Simulation summary

When UMnBa$_{2}$O$_{6}$ [Fm$\bar{3}$m] is calculated with r2SCAN+U, the effective density of valence states at 300 K is 9.4e+20 per cm³, the distance to the next valence band of its spin is 0.00 eV and the distance to the valence top of the other spin is 1.60 eV.
We ran DFT-HSE06 on Cu$_{4}$Li$_{3}$KF$_{12}$ [C2/m] and found that its computed least direct gap is 4.53 eV.
When NpLaK$_{2}$Te$_{4}$ [P2/m] is calculated with r2SCAN+rVV10, the sizes of spin moments (with spin-orbit coupling, Np) is 3.72 μB and the net spin moment (with spin-orbit coupling) is 3.88 μB per formula unit.
We ran SG4 on A15 SnTa$_{3}$ and found that its density of states within about 0.2 eV of the Fermi level is 1.135 states/eV per atom.
We ran DFT-HSE06 on Fe$_{3}$RuTa$_{4}$ [P4/mmm] and found that its formation energy is -0.1 eV per atom.
When OsTb$_{3}$B$_{7}$ [Cmcm] is calculated with DFT-r2SCAN, the shear modulus is 153 GPa and the Young's modulus is 359 GPa.
We ran DFT-r2SCAN on La3ScNi8 [R3m] and found that its plasma frequency is 2.72 eV, its rms Fermi velocity is 3.00 ×10⁵ m/s, its resistivity times mean free path is 21.0 ×10⁻¹⁶ Ω m², its lowest plasma frequency is 2.46 eV, its highest plasma frequency is 2.84 eV and its resistivity times mean free path along best axis is 19.5 ×10⁻¹⁶ Ω m².
When ZnCuNiRh [F$\bar{4}$3m] is calculated with DFT-PBEsol, the volume is 12 Å³ per atom.
When LiCrS2 [P-3m1] (at 600 K) is calculated with DFT-r2SCAN, the median speed (heat carriers along the best direction) is 3.0 km/s and the median lifetime (heat carriers along the best direction) is 2.6 ps.
When RuSrO$_{3}$ [R$\bar{3}$c] is calculated with DFT-r2SCAN, the quadrupole coupling size (Ru) is 9.77 MHz, the highest NQR line (Ru) is 2.93 MHz, the field gradient Vzz (O) is 10.1 ×10²¹ V/m², the field gradient's asymmetry (O) is 0.02, the quadrupole coupling size (O) is 6.25 MHz and the highest NQR line (O) is 1.87 MHz.
We ran PET-OMat-S (machine-learned potential) on AlIn$_{4}$P$_{5}$ [I$\bar{4}$m2] and found that its bulk modulus is 63 GPa.
We ran DFT-r2SCAN on Ga$_{8}$Pd$_{3}$Ca$_{3}$ [C2/m] and found that its mean Bader basin volume (Ca) is 13.4 Å³, its mean Bader basin volume (Pd) is 22.7 Å³ and its mean Bader basin volume (Ga) is 18.7 Å³.
We ran r2SCAN+U+rVV10 on WF$_{5}$ [C2/c] and found that its field gradient Vzz (W) is 44.2 ×10²¹ V/m² and its field gradient's asymmetry (W) is 0.98.
When Ga$_{6}$HfSc [P4/mmm] is calculated with DFT-r2SCAN, the unscreened plasma energy of free electrons is 6.28 eV, the least unscreened plasma energy over polarisations is 6.21 eV, the lowest plasmon is 14.80 eV, the plasmonic quality −ε1/ε2 at 633 nm is 0.08, the sunlight absorbed by an opaque piece is 30 % and the daylight through a 10 nm film is 15 %.
We ran DFT-r2SCAN on Ga$_{2}$Au$_{6}$Ge [C2/m] and found that its field gradient Vzz (Ga) is 6.37 ×10²¹ V/m², its field gradient's asymmetry (Ga) is 0.17, its quadrupole coupling size (Ga) is 26.4 MHz, its highest NQR line (Ga) is 13.2 MHz, its field gradient Vzz (Ge) is -5.45 ×10²¹ V/m² and its field gradient's asymmetry (Ge) is 0.53.
We ran DFT-r2SCAN on GaInLa$_{2}$O$_{6}$ [P2$_{1}$/c] and found that its energy above hull is 24 meV/atom, its cohesive energy is 5.88 eV/atom and its density is 7.15 g/cm³.
We ran r2SCAN+rVV10 on SnV2I6 [R3m] and found that its density is 5.18 g/cm³, its energy above competing phases is 22 meV/atom and its cohesive energy is 3.17 eV/atom.
We ran DFT-r2SCAN on SnCo$_{2}$La$_{2}$Si [P4mm] and found that its reflectance (450 nm) is 43 %, its reflectance (550 nm) is 43 %, its reflectance (633 nm) is 43 % and its reflectance (650 nm) is 44 %.
When TaFeBa$_{2}$O$_{6}$ [Fm$\bar{3}$m] (FM configuration) is calculated with DFT-PBEsol, the volume is 13 Å³ per atom.
When V$_{4}$MgCaO$_{10}$ [Amm2] is calculated with MACE-MPA-0 (machine-learned potential), the volume is 14 Å³ per atom.
We ran r2SCAN with HSE06 band edges on lithium on the copper site (Li$_{Cu}$) in cuprite Cu$_{2}$O (growth conditions most conducive to defect formation) and found that its formation energy with Fermi level in mid gap is 0.32 eV.
We ran r2SCAN-L on A15 Nb3Sn [Pm-3n] and found that its density of states within about 0.2 eV of the Fermi level is 1.503 states/eV per atom.
When amorphous In91Si9 oxide is calculated with r2SCAN+rVV10 (remark: a learned potential made the glass), the density is 6.520 g/cm³, the Young's modulus is 104.466 GPa, the mean coordination of the cations is 5.485, the mean bond length is 2.123 Å and the formation energy is -1.900 eV/atom.
We ran r2SCAN+U on V$_{2}$HfMnO$_{6}$ [P1] and found that its electron density of states mass is 6.1 m_e, its effective density of conduction states at 300 K is 3.8e+20 per cm³, its distance to the next conduction band of its spin is 0.16 eV, its distance to the conduction bottom of the other spin is 1.08 eV, its hole mass is 6.0 m_e and its hole density of states mass is 5.2 m_e.
When Ir$_{5}$Zr$_{4}$Y [P4/mmm] is calculated with DFT-r2SCAN, the states at the Fermi level is 0.72 per eV per atom.
When PtNiTe$_{4}$ [P2/m] is calculated with r2SCAN+rVV10, the absorption of a small sphere in water (400 to 700 nm) is 17 μm²/μm³ and the absorption of a small sphere in water (700 to 1350 nm) is 4.0 μm²/μm³.
We ran DFT-r2SCAN on MnTi4N5 [I4/mmm] and found that its nearest neighbours (Mn–N) is 2.11 Å and its nearest neighbours (Ti–N) is 2.11 Å.
We ran r2SCAN+rVV10 on BaCaAuBi [F-43m] and found that its electron density of states mass is 0.99 m_e, its effective density of conduction states at 300 K is 2.5e+19 per cm³, its distance to the next conduction band is 0.95 eV, its hole mass is 0.31 m_e, its hole density of states mass is 1.5 m_e and its effective density of valence states at 300 K is 4.5e+19 per cm³.
We ran DFT-r2SCAN on VSbS$_{2}$ [C2/c] and found that its elastic constant (C46) is -4.2 GPa.
When ZnAl10O16 [R3m] is calculated with DFT-r2SCAN, the rms displacement at 298 K (Zn, c) is 0.067 Å, the rms displacement at 298 K (Zn, perpendicular to c) is 0.061 Å, the rms displacement at 298 K (Al, c) is 0.060 Å, the rms displacement at 298 K (Al, perpendicular to c) is 0.055 Å, the rms displacement at 298 K (O, c) is 0.063 Å and the rms displacement at 298 K (O, perpendicular to c) is 0.061 Å.
When NaCs$_{3}$Ge$_{4}$ [Cmcm] is calculated with r2SCAN shifted to the HSE06 gap, the refractive index at long wavelengths is 2.79, the electronic permittivity is 7.76, the refractive index at 589 nm is 3.83, the birefringence at long wavelengths is 0.097, the birefringence at 589 nm is 0.754 and the onset of direct absorption at 1 per μm is 1.88 eV.
We ran r2SCAN+rVV10 on P4/mmm CoPt(100) on Pbca ZnSb(100) (remark: this method failed a lab check: work of separation) and found that its work of separation is 2.82 J/m².